DFT results

Calculations on fcc calcium (-1% biaxial strain in the (111) plane) with AM05 yield a DOS within ~0.2 eV of E_F of 1.270 states/eV per atom, a mean carrier speed at the Fermi energy of 3.641 10⁵ m/s, a direction-averaged Drude plasma frequency of 4.040 eV, an unscreened plasma energy in the basal plane of 4.072 eV, a free-carrier plasma energy in the c direction of 3.976 eV and a direction-averaged ρλ of 11.74 10⁻¹⁶ Ω m².